1. CrSi2-type NbGe2: HSE06 cell volume 143.7 Å³, number of formula units Z 3, volume per atom 15.97 Å³
2. ordered Ta0.5Nb0.5Sb (Cm, no. 8): PBEsol cell volume 330.7 Å³, number of atoms in the cell 16, volume per atom 20.67 Å³
3. TiSn3S7Se (P3m1, no. 156): PET-MAD-S 1.6+D3(BJ) (machine-learned potential) cell volume (Z = 1) 269.8 Å³
4. Sr2AlNbO6 (Fm-3m): r²SCAN cell volume (Z = 4) 472.4 Å³
5. Li8HfO6 (R-3): PBE cell volume (hexagonal axes) 404.5 Å³, number of formula units Z 3, volume per atom 8.989 Å³
6. Nb3V2W3 intermetallic (Immm, no. 71): PBEsol cell volume 250.8 Å³, number of atoms in the cell 16
7. HfZrGe2O8 (P2): PET-MAD-S 1.6 (machine-learned potential) cell volume 145.9 Å³, number of atoms in the cell 12
8. Si3As4 (P6_3/m, no. 176): PBE cell volume 356.9 Å³, number of atoms in the cell 14, volume per atom 25.49 Å³
9. lanthanum silver aluminum sulfide (LaAg2AlS4) (I222, no. 23): r²SCAN+rVV10 cell volume 339.7 Å³, number of formula units Z 2
10. ordered K0.25Li1.75O (P-43m, no. 215): PBEsol cell volume (12 atoms) 118.7 Å³
11. NbNi3 intermetallic (Fmmm, no. 69): LDA cell volume 187.1 Å³, number of atoms in the cell 16
12. MgPd2Ga (P63/mmc): PBEsol cell volume 130.5 Å³, number of atoms in the cell 8
13. calcium palladium sulfide (Ca15PdS16) (Im-3m, no. 229): r²SCAN cell volume 1452 Å³, number of atoms in the cell 64, volume per atom 22.69 Å³
14. ordered Zr0.25Ti0.75H (Pmmm, no. 47): r²SCAN cell volume (8 atoms) 85.52 Å³
15. cesium gold bromide (Cs4AuBr7) (C2/m, no. 12): r²SCAN+rVV10 cell volume 1007 Å³, number of atoms in the cell 24
16. potassium gallium hydride (KGaH) (R-3m, no. 166): PBEsol cell volume (hexagonal axes) 380.1 Å³, number of formula units Z 6, volume per atom 21.11 Å³
17. In5AlN6 (P-4m2): PET-OMat-S (machine-learned potential) cell volume 180.6 Å³, number of formula units Z 1
18. NbTi2C2 (R-3m): r²SCAN+SOC cell volume (hexagonal axes, 15 atoms) 186.6 Å³
19. nickel vanadium oxide (NiVO4) (P2/c, no. 13): PET-OMat-S (machine-learned potential) cell volume 125.9 Å³, number of atoms in the cell 12
20. tantalum tungsten carbide (TaW2C2) (C2/m, no. 12): PET-OMat-S (machine-learned potential) cell volume 121.0 Å³, number of atoms in the cell 10, volume per atom 12.10 Å³
21. TiSeTe (P-3m1, no. 164): PBE+D3(BJ) cell volume (6 atoms) 141.8 Å³
22. francium silver indium fluoride (Fr2AgInF6) (Fm-3m, no. 225): HSEsol cell volume 745.2 Å³, number of formula units Z 4
23. nickel oxide (NiO) (I4/mmm, no. 139): r²SCAN+rVV10 cell volume 36.44 Å³, number of atoms in the cell 4
24. Bi2TeI (R-3m): r²SCAN+D3(BJ) cell volume (hexagonal axes) 918.8 Å³, number of atoms in the cell 24
25. V5Mo4Co intermetallic (P4/mmm, no. 123): r²SCAN cell volume (Z = 1) 138.7 Å³
26. Fe6In5Pb intermetallic (Immm, no. 71): PBEsol cell volume 421.1 Å³, number of formula units Z 2
27. PdCuGa2 intermetallic (P4/mmm, no. 123): r²SCAN cell volume (4 atoms) 55.80 Å³, volume per atom 13.95 Å³
28. dhcp Pd: r²SCAN cell volume 60.05 Å³, number of atoms in the cell 4
29. calcium zirconium selenide (Ca2ZrSe4) (Pbam, no. 55): r²SCAN+rVV10 cell volume 359.8 Å³, number of formula units Z 2
30. Cs2Na2SeTe (P4mm): PBEsol cell volume (6 atoms) 214.6 Å³, volume per atom 35.77 Å³
31. cadmium mercury zinc sulfide (CdHgZnS3) (Imm2, no. 44): PBEsol cell volume (Z = 2) 275.2 Å³
32. strontium calcium hafnium oxide (SrCaHf2O6) (I-42m, no. 121): SevenNet-l3i5 (machine-learned potential) cell volume 270.3 Å³, number of formula units Z 2, volume per atom 13.51 Å³